Calculated properties

CrV2Se2S4 (Pc) by hybrid DFT (HSE06) -> calculated minimum direct band gap 0.23 eV
Pb3(B3O7)(NO3) (Pnma), on the HSE06 structure by HSE06 with spin-orbit coupling -> calculated minimum direct band gap 4.32 eV
K2CaNb2O7 (I4/mmm) by hybrid DFT (HSE06) -> calculated minimum direct band gap 3.47 eV, calculated SOC-corrected band gap 2.89 eV
C22H18N2O4 (P-1) by hybrid DFT (HSE06) -> calculated minimum direct band gap 3.72 eV, calculated SOC-corrected band gap 3.49 eV
EuCuCmTe3 (Cmcm) by r2SCAN+rVV10 -> calculated minimum direct band gap 0.22 eV
rock-salt sodium chloride (Fm-3m) by hybrid DFT (HSE06) -> calculated minimum direct band gap 6.55 eV [expt.: band gap 8.6 eV (298 K)]
C22H14Br2F4N6O2Zn (C2) by hybrid DFT (HSE06) -> calculated minimum direct band gap 3.35 eV, calculated SOC-corrected band gap 3.31 eV
ordered BaHf0.5Zr0.5N2 (P4mm) by hybrid DFT (HSE06) -> calculated minimum direct band gap 2.18 eV, calculated SOC-corrected band gap 2.10 eV, calculated SOC-corrected minimum direct gap 2.10 eV